Computed values

LDA gives Ir7Hg (space group Fm-3m) (using the Ir7In cell parameters) (remark: doubtful) a DOS within ~0.2 eV of EF of 1.048 states/eV per atom.
PBEsol predicts that the (101) facet of Ti4IrAu (space group P4/mmm) (11.6 Å thick) has a DOS within ~0.2 eV of EF of 0.737 states/eV per atom.
PBEsol gives PtPdGe2Si2 (space group R-3m) a DOS within ~0.2 eV of EF of 0.361 states/eV per atom.
HSE06 predicts that Sn3Te4 (space group R-3m) has a DOS within ~0.2 eV of EF of 0.510 states/eV per atom.
HSE06 predicts that Mg2Sc2Ti (space group I4/mmm) (+2.25% [001]/[110] shear strain) has a DOS within ~0.2 eV of EF of 0.381 states/eV per atom.
r2SCAN predicts that Ti3Ru (space group Immm) (ε_biax = +2% in the (001) plane, all other strains zero) has a DOS within ~0.2 eV of EF of 1.028 states/eV per atom, an average electron speed at the Fermi level of 2.621 10⁵ m/s, a strain-induced change in total energy of 13.77 meV per atom and an average in-plane stress (σxx + σyy)/2 (tensile > 0) of 6.654 GPa.
r2SCAN+SOC gives Ge4C (space group R3m) (+2% equibiaxial strain in (0001)) a DOS within ~0.2 eV of EF of 0.087 states/eV per atom, a strain-induced change in total energy of 8.863 meV per atom and an average in-plane stress (σxx + σyy)/2 (tensile > 0) of 3.720 GPa.
PBEsol predicts that Fe3Zn2Sn (space group P-3m1) has a DOS within ~0.2 eV of EF of 1.256 states/eV per atom, a near-EF spin polarization of -57.11 % and a max. atomic spin moment ms of 2.053 μB.